Computed values

## ZnRh4Sc5 in P4/mmm
r2SCAN results
unit cell volume (10 atoms): 169.2 Å³

## Sc3Ir2Zn in P4/mmm
HSE06 results
unit cell volume (Z = 1): 103.3 Å³

## ZrSiO4 in Pmma
PBE results
unit cell volume (Z = 2): 281.3 Å³

## Rb2GeSe2O8 in R-3m
revTPSS results
unit cell volume (hexagonal axes): 612.7 Å³
number of atoms in the cell: 39
volume per atom: 15.71 Å³